First-principles data

La3ScO (Pm-3m, #221)
functional: PBEsol
lowest optical phonon frequency at Γ (imaginary shown as negative): 84.84 1/cm
orientation-averaged linear thermal expansion coefficient α_L(300 K): 9.941 10⁻⁶/K
thermodynamic Grüneisen parameter γ_th at 300 K: 1.186
isobaric heat capacity at 300 K: 122.40 J/(mol K)
S(298.15 K): 195.40 J/(mol K)

NbW (Fd-3m, #227)
functional: r2SCAN
lowest optical phonon frequency at Γ (imaginary shown as negative): 171.4 1/cm
orientation-averaged linear thermal expansion coefficient α_L(300 K): 5.479 10⁻⁶/K
thermodynamic Grüneisen parameter γ_th at 300 K: 1.706
isobaric heat capacity at 300 K: 48.24 J/(mol K)
S(298.15 K): 63.68 J/(mol K)